Task: estimate the DFT (r2SCAN) result for the Pd-Sn-Bi compound Pd6SnBi2 [I4mm].
Answer: volume of the conventional unit cell 347.8 Å³, number of atoms in the cell 18 and volume per atom 19.32 Å³

Task: estimate the EAM (force field) result for the Pt-Cu compound PtCu5 [P-3m1].
Answer: unit cell volume 73.06 Å³ and number of formula units Z 1

Q: What does r2SCAN+U give for dolomite calcium magnesium carbonate [R-3]?
A: The unit cell volume (hexagonal axes) is 319.5 Å³ and the number of formula units Z is 3.

Q: What does hybrid DFT (HSE06) give for orthorhombic barium disilicide [Pnma]?
A: The cell volume (24 atoms) is 699.6 Å³.

Task: estimate the DFT (PBEsol) result for BeCdGe2As4 [I-4].
Answer: unit cell volume 356.0 Å³, number of formula units Z 2 and volume per atom 22.25 Å³

Task: estimate the DFT (PBEsol) result for HgIn2TeSe3 [Cm].
Answer: volume of the unit cell (14 atoms) 419.7 Å³ and volume per atom 29.98 Å³

Task: estimate the r2SCAN+U result for tetragonal copper chromite [I41/amd].
Answer: unit cell volume 284.5 Å³ and number of atoms in the cell 28

Q: What does DFT (r2SCAN) give for the Na-Sr-Hg compound NaSrHg2 [P4/mmm]?
A: The conventional cell volume is 111.7 Å³ and the number of atoms in the cell is 4.

Task: estimate the r2SCAN+D4 result for (C4N2Cl4)(Cl2)2 [P-1].
Answer: cell volume V 298.1 Å³, number of atoms in the cell 14 and volume per atom 21.29 Å³

Task: estimate the DFT (PBE) result for MgZnSe2 [Cmmm].
Answer: unit cell volume 423.8 Å³, number of formula units Z 4 and volume per atom 26.49 Å³

Task: estimate the DFT (PBE) result for K2PtCl6-type rubidium hexachlorotitanate.
Answer: unit cell volume (36 atoms) 1076 Å³ and volume per atom 29.90 Å³

Task: estimate the DFT (PBEsol) result for L21 MnRu2Si.
Answer: conventional cell volume 199.9 Å³ and number of formula units Z 4